Calculated properties

Crystal; Space group; Functional; Result
rhombohedral InAl3AsSb3; No. 160; SevenNet-l3i5 (machine-learned potential); "unit cell volume (hexagonal axes) 724.2 Å³; number of formula units Z 3"
BaMg2Au; Cmcm; PET-OMAD-S (machine-learned potential); "volume of the unit cell (16 atoms) 434.9 Å³; volume per atom 27.18 Å³"
hexagonal Ag3Si; No. 194; r²SCAN; "conventional cell volume 133.4 Å³; number of atoms in the cell 8"
FePt2Ni9; P4/mmm; EAM (force field); "unit cell volume (12 atoms) 135.3 Å³; volume per atom 11.27 Å³"